First-principles data

r²SCAN predicts that MnCo4Ga3 (No. 47) has an unscreened Drude plasma energy of 3.38 eV, a minimum principal-axis bare plasma energy ħω_p,min of 2.33 eV, a lowest plasmon energy ħω_pl of 17.97 eV, a fraction of incident sunlight absorbed by an opaque specimen of 48 %, a daylight transmission at 10 nm thickness of 26 % and a bandwidth of hyperbolic dispersion of 0.00 eV.